First-principles data

- LiY2Si2 (P4/mbm, tetragonal), compare: mixture: BEEF-vdW formation energy calculated with the BEEF-vdW functional -0.646 eV atom⁻¹, standard deviation σ_BEEF of the formation energy E_f 0.096 eV atom⁻¹, spread in the energy relative to the mixture of competing phases 10 meV/atom, ensemble probability of stability against decomposition into its competing phases 0.0 %